DFT results

At the r2SCAN+D3(BJ) level, N4S5 (P2_1) shows an average N-site bond length (first coordination sphere) of 1.847 Å.